1. silica (I-42d), oxygen vacancy, in the growth regime where the defect forms most readily: r2SCAN with HSE06 band edges (remark: further charges may be stable) midgap formation energy 1.04 eV
2. Ba5SnTe6 (C2/m), La on Ba's site, site 2a at 0 0 0, in the growth that favours it most: r2SCAN+rVV10 with HSE06 band edges midgap formation energy -0.19 eV
3. BaSrCu2Se2F2 (P4mm), barium vacancy, in the growth regime where the defect forms most readily: r2SCAN with HSE06 band edges (remark: further charges may be stable) midgap formation energy -0.36 eV
4. K2SrP4O12 (I-4), chlorine substitutional on oxygen, Wyckoff site 8g, x = 0.11, y = 0.69, z = 0.04, growth conditions minimizing the defect's E_form: r2SCAN with HSE06 band edges midgap formation energy 1.46 eV
5. calcium selenogallate (Fddd), magnesium substitutional on gallium, 32h site at (0.08, 0.3, 0.25), under the most favorable growth conditions for the defect: r2SCAN with HSE06 band edges (remark: further charges may be stable) midgap formation energy 0.26 eV
6. In7AlP8 (indium aluminum phosphide) (F-43m), phosphorus-on-aluminum antisite, in the growth regime where the defect forms most readily: r2SCAN+rVV10 with HSE06 band edges midgap formation energy 1.79 eV
7. K3Na2SnP3 (Cmce), Sn vacancy, in the growth that favours it most: r2SCAN+rVV10 with HSE06 band edges (remark: further charges may be stable) midgap formation energy 1.27 eV
8. SrGa2As2O7 (R32), hydrogen interstitial defect, in the growth regime where the defect forms most readily: r2SCAN with HSE06 band edges (remark: The perfect crystal gains by a distortion that a defect or a carrier set off in another calculation, so it is probably unstable at 0 K, and these numbers are for the undistorted form) midgap formation energy 1.17 eV
9. Ba2MgC6O6N6 (R-3), lanthanum substitutional on barium, in equilibrium with the host's decomposition products: r2SCAN with HSE06 band edges (remark: further charges may be stable) midgap formation energy 0.48 eV
10. CaSnF6 (calcium tin fluoride) (R-3), fluorine self-interstitial, in the growth regime where the defect forms most readily: r2SCAN with HSE06 band edges midgap formation energy 0.79 eV
11. Ca3In2Si3O12 (Ia-3d), oxygen vacancy, in the growth regime where the defect forms most readily: r2SCAN with HSE06 band edges (remark: further charges may be stable) midgap formation energy 1.66 eV
12. In2AsP (P-4m2), phosphorus-on-arsenic antisite, in the growth regime where the defect forms most readily: r2SCAN+rVV10 with HSE06 band edges midgap formation energy 0.01 eV
13. beryllium oxide (P42/mnm), hydrogen interstitial defect, in the growth regime where the defect forms most readily: r2SCAN with HSE06 band edges midgap formation energy 3.19 eV
14. CuScHfSe4 (copper scandium hafnium selenide) (Imma), niobium substitutional on hafnium, in the growth regime where the defect forms most readily: r2SCAN with HSE06 band edges midgap formation energy 1.14 eV
15. Zn2SnSe4 (zinc tin selenide) (I-4), selenium-on-tin antisite, in the growth regime where the defect forms most readily: r2SCAN+rVV10 with HSE06 band edges midgap formation energy 1.45 eV
16. germanium monosulfide (P21/m), lithium substitutional on germanium, in the growth regime where the defect forms most readily: r2SCAN+rVV10 with HSE06 band edges (remark: The perfect crystal gains by a distortion that a defect or a carrier set off in another calculation, so it is probably unstable at 0 K, and these numbers are for the undistorted form) midgap formation energy 0.40 eV